DFT results

triclinic Li2SeO3 (P-1)
functional: r2SCAN+SOC
valence spin splitting: 0.00 meV
valence spin splitting coefficient α: 0.00 eV Å
conduction spin splitting: 0.00 meV
conduction spin splitting coefficient α: 0.00 eV Å

C26H32Cl2MnN4O2 (P-1)
functional: r2SCAN+rVV10
electrons per atom (filled shells, C 2p): 2.8
band centre from the valence band top (filled shells, C 2p): -5.75 eV
electrons per atom (filled shells, O 2p): 5.1
band centre from the valence band top (filled shells, O 2p): -5.94 eV
electrons per atom (filled shells, Cl 3p): 5.7
band centre from the valence band top (filled shells, Cl 3p): -2.80 eV

monoclinic ScZr5N6 (C2/m)
functional: r2SCAN
volume: 11.9 Å³/atom

CaSnCl4 (C2/m)
functional: rev-vdW-DF2
remark: doubtful
hole mass (harmonic mean over directions): 1.104 m_e